At the r2SCAN meta-GGA level, MgV₂O₆ [P2₁, #4] shows an E_above_hull of 111 meV atom⁻¹, a cohesive energy of the solid of 5.69 eV/atom and a mass density of 3.66 g/cm3.
According to r²SCAN+rVV10, Cs₃Bi₂Br₉ perovskite has an E_above_hull of 0.0 meV atom⁻¹, a cohesive energy of the solid of 2.91 eV/atom, a mass density of 4.82 g/cm3 and a formation energy with SOC of -1.372 eV/atom. In experiments on Cs3Bi2Br9 (P-3m1), the density is 4.65 g/cm³.
According to r²SCAN+rVV10, Tl₃Er₂TmS₆ [C2/m, #12] (remark: 4f levels left out) has an E_above_hull of 0.0 meV atom⁻¹, a mass density of 7.23 g/cm3 and a formation energy with SOC of -1.705 eV/atom.
According to r2SCAN meta-GGA, MgSiP2 [Pna21] has an E_above_hull of 0.0 meV atom⁻¹, a cohesive energy of the solid of 3.81 eV/atom and a mass density of 2.26 g/cm3. As measured, MgSiP2 (chalcopyrite, I-42d) has a density of 2.29 g/cm³ (from lattice constants).
According to r²SCAN+U, CaCo₁₂O₁₉ [P6₃/mmc, #194] has an E_above_hull of 42 meV atom⁻¹ and a mass density of 5.88 g/cm3.
At the r²SCAN+rVV10 level, C20H15I2NO [P-1] shows an E_above_hull of 236 meV atom⁻¹, a cohesive energy of the solid of 5.12 eV/atom, a mass density of 1.94 g/cm3 and a formation energy with SOC of 0.001 eV/atom.
According to r²SCAN+U, MnV(PO₄)₂(OH)₂ [P-1, #2] has an E_above_hull of 46 meV atom⁻¹ and a mass density of 3.33 g/cm3.
At the r²SCAN+rVV10 level, C₁₀H₂₀ClNO₃ [Cc, #9] shows an E_above_hull of 129 meV atom⁻¹, a cohesive energy of the solid of 4.32 eV/atom and a mass density of 1.41 g/cm3.
According to r2SCAN meta-GGA, LuSb₂O₄I [P4/mmm, #123] has an E_above_hull of 19 meV atom⁻¹, a cohesive energy of the solid of 4.79 eV/atom, a mass density of 7.42 g/cm3 and a formation energy with SOC of -2.017 eV/atom.
According to r²SCAN+U, LiV(SO₄)₂ [P1, #1] has an E_above_hull of 16 meV atom⁻¹ and a mass density of 2.78 g/cm3.
At the r²SCAN+rVV10 level, In₂SiF₈ [C2/m, #12] shows an E_above_hull of 82 meV atom⁻¹, a cohesive energy of the solid of 4.42 eV/atom and a mass density of 4.30 g/cm3.
According to r²SCAN+U, TiNb₃(PO₄)₆ [P1, #1] has an E_above_hull of 0.0 meV atom⁻¹ and a mass density of 3.07 g/cm3.